Simulation summary

At the r2SCAN+rVV10 shifted to the HSE06 gap level, HgAtF [No. 2] shows a refractive index at long wavelengths of 2.35, an electronic permittivity of 5.54, a refractive index at 589 nm of 2.59, a birefringence at long wavelengths of 0.700, a birefringence at 589 nm of 1.128 and an onset of direct absorption at 1 per μm of 1.53 eV.

According to r2SCAN+U shifted to the HSE06 gap, V$_2$SiO$_4$ [No. 227] has a refractive index at long wavelengths of 2.05, an electronic permittivity of 4.21, a refractive index at 589 nm of 2.13, a Abbe number of 17, an onset of direct absorption at 1 per μm of 3.11 eV and a calculated onset above band gap of 0.03 eV.

According to r2SCAN shifted to the HSE06 gap, In$_2$TiO$_5$ [No. 62] has a refractive index at long wavelengths of 2.13, an electronic permittivity of 4.55, a refractive index at 589 nm of 2.20, a birefringence at long wavelengths of 0.107, a birefringence at 589 nm of 0.113 and a Abbe number of 24.

At the r2SCAN+U shifted to the HSE06 gap level, ZnFe$_3$(P$_2$O$_7$)$_2$ [No. 14] shows a refractive index at long wavelengths of 1.76, an electronic permittivity of 3.11, a refractive index at 589 nm of 1.78, a birefringence at long wavelengths of 0.008, a birefringence at 589 nm of 0.008 and a Abbe number of 51.

According to r2SCAN+U shifted to the HSE06 gap, Sr$_2$TaVO$_6$ [No. 87] has a refractive index at long wavelengths of 2.11, an electronic permittivity of 4.44, a refractive index at 589 nm of 2.17, a birefringence at long wavelengths of 0.014, a birefringence at 589 nm of 0.014 and an onset of direct absorption at 1 per μm of 4.15 eV.

At the r2SCAN+rVV10 shifted to the HSE06 gap level, RbNp2Cl6 [P-1] shows a refractive index at long wavelengths of 1.85, an electronic permittivity of 3.41, a refractive index at 589 nm of 1.94, a birefringence at long wavelengths of 0.188, a birefringence at 589 nm of 0.317 and an onset of direct absorption at 1 per μm of 2.35 eV.

At the r2SCAN+U shifted to the HSE06 gap level, AgNiF$_5$ [No. 15] shows a refractive index at long wavelengths of 2.30, an electronic permittivity of 5.28, a refractive index at 589 nm of 2.46, a birefringence at long wavelengths of 1.152, a birefringence at 589 nm of 1.508 and an onset of direct absorption at 1 per μm of 1.49 eV.

At the r2SCAN+rVV10 shifted to the HSE06 gap level, CsYMgSe$_3$ [No. 63] shows a refractive index at long wavelengths of 2.18, an electronic permittivity of 4.77, a refractive index at 589 nm of 2.30, a birefringence at long wavelengths of 0.086, a birefringence at 589 nm of 0.116 and a Abbe number of 14.